{"compound": "Li₃ZnAlS₄", "space_group": "P2₁", "method": "r2SCANh", "unit cell volume [Å³]": 333.7, "number of formula units Z": 2, "volume per atom [Å³]": 18.54}
{"compound": "Pt₃RhNi₂Al₆", "space_group": "I4mm", "method": "DFT (PBEsol)", "unit cell volume [Å³]": 319.0, "number of atoms in the cell": 24, "volume per atom [Å³]": 13.29}
{"compound": "Pb₂Sn", "space_group": "P3̄m1", "method": "r2SCAN meta-GGA", "unit cell volume [Å³]": 90.24, "number of atoms in the cell": 3, "volume per atom [Å³]": 30.08}
{"compound": "CrRu₂MoN₄", "space_group": "P3m1", "method": "DFT (PBEsol)", "unit cell volume [Å³]": 74.25, "number of atoms in the cell": 8}